Crystal & Symmetry & System & Functional & Remark & E_form [eV] \\
\hline
Ag1 Au9 In2 & P4/mmm & neutral point defect Ag_i, 24-atom cell, chemical potentials of the pure elements & HSE06 hybrid DFT & doubtful: it includes the strain energy of another functional's geometry & 3.89 \\
As3 Sc4 Se1 & Cmmm & neutral point defect Va_Se, 32-atom cell, chemical potentials of the pure elements & r2SCAN meta-GGA & - & 4.47 \\
Hf3 Pt12 Sc1 & P4/mmm & neutral point defect Hf_Pt (site 1 of 5), 32-atom cell, chemical potentials of the pure elements & PET-OMat-S (machine-learned potential) & - & 0.88 \\
Hg1 Mg1 S2 & P3m1 & neutral point defect Va_Hg, μ_Hg at the Hg-rich limit & r2SCAN meta-GGA & - & 2.54 \\
Cu2 F2 H3 K1 O8 P2 & C2/m & neutral point defect Va_O (site 3 of 3), 36-atom cell, chemical potentials of the pure elements & GGA-PBEsol & - & 3.61 \\
La8 Sb3 Sn1 Te4 & R-3m & neutral point defect Sb_Te (site 1 of 2), 32-atom cell, chemical potentials of the pure elements & HSE06 hybrid DFT & doubtful: it includes the strain energy of another functional's geometry & 0.65 \\
As5 B1 Ga4 & R3m & neutral point defect Va_Ga (site 3 of 4), 70-atom cell, chemical potentials of the pure elements & r2SCAN meta-GGA & - & 3.30 \\
Mg4ZrNb3N8 & R-3m & neutral Nb vacancy, 32-atom cell, from the pure elements & r2SCAN meta-GGA & - & 4.55 \\
C2 O6 Rb1 Tl1 & R-3 & neutral point defect Va_Tl, 40-atom cell, chemical potentials of the pure elements & HSE06 hybrid DFT & doubtful: it includes the strain energy of another functional's geometry & 7.25 \\
As1 La2 Se1 & R-3m & neutral point defect La_i, 28-atom cell, chemical potentials of the pure elements & r2SCAN meta-GGA & - & 4.60 \\
Mn1 Mo1 P2 & P6_3/mmc & neutral point defect Va_Mo, 32-atom cell, chemical potentials of the pure elements & r2SCAN meta-GGA & doubtful & 2.89 \\
Cd1 Hg1 S1 Te1 & I2_12_12_1 & neutral point defect Hg_S, 32-atom cell, chemical potentials of the pure elements & r2SCAN+SOC & doubtful: it includes the strain energy of another functional's geometry & 2.10 \\
S1 Se2 Te1 Zn4 & I-4 & neutral point defect Zn_S, 32-atom cell, chemical potentials of the pure elements & GGA-PBEsol & - & 4.28 \\
Ga4 In4 S1 Se7 & P1 & neutral point defect Va_Ga (site 1 of 4), 32-atom cell, chemical potentials of the pure elements & rVV10 & - & 2.24 \\
CaGe2O5 & Pbam & neutral O vacancy, site 4h at 0.16 0.07 0.5, O-rich & r2SCAN meta-GGA & - & 4.73 \\
Al4 Co1 Cu1 Ni2 & P4mm & neutral point defect Al_Co, 32-atom cell, chemical potentials of the pure elements & GGA-PBEsol & - & 1.89 \\
O7 P2 V1 & P2_1 & neutral point defect Va_V, μ_V at the V-rich limit & r2SCAN+U & - & 12.84 \\
Ca3GeO & Pnma & neutral O vacancy, O-rich & r2SCAN meta-GGA & - & 7.29 \\
H1 N2 P1 & P2_12_12_1 & neutral point defect Va_N (3-fold site), 32-atom cell, chemical potentials of the pure elements & HSE06 hybrid DFT & - & 3.17 \\
CdZnGeO4 & Cmcm & neutral Zn-on-Cd antisite, 28-atom cell, from the pure elements & HSE06 hybrid DFT & - & -0.19 \\
N14 O8 Si15 & Cc & neutral point defect Va_N, μ_N at the N-rich limit & r2SCAN meta-GGA & - & 5.26 \\
C2 Ca2 Ni1 & P-3m1 & neutral point defect Va_Ni, 30-atom cell, chemical potentials of the pure elements & HSE06 hybrid DFT & doubtful: it includes the strain energy of another functional's geometry & 1.91 \\
Fr1 O2 Y1 & P6_3/mmc & neutral point defect O_i, 32-atom cell, chemical potentials of the pure elements & SCAN+rVV10 & doubtful: it includes the strain energy of another functional's geometry & 1.83 \\
Cd2 F5 K1 & Immm & neutral point defect Va_F (3-fold site), 32-atom cell, chemical potentials of the pure elements & r2SCAN+rVV10 & - & 5.26 \\